Calculated properties

Crystal & Space group & Method & Result \\
\hline
cubic ScNi$_{2}$Zn & Fm-3m & DFT-r2SCAN & elastic constant (C11) 149 GPa; elastic constant (C12) 133 GPa; elastic constant (C44) 73.0 GPa \\
Co(VO)2(PO4)2 & P21/c & r²SCAN+U & elastic constant (C11) 218 GPa; elastic constant (C12) 80.2 GPa; elastic constant (C13) 85.3 GPa; elastic constant (C22) 136 GPa; elastic constant (C23) 47.6 GPa; elastic constant (C33) 149 GPa \\